r2SCAN+rVV10 gives a CoPt(001) [P4/mmm]/AlInP₂(001) [P4̄m2] [zincblende (100)] junction a minimum atom–atom distance between film and substrate of 2.21 angstrom and an interface dipole Δ of 0.46 eV.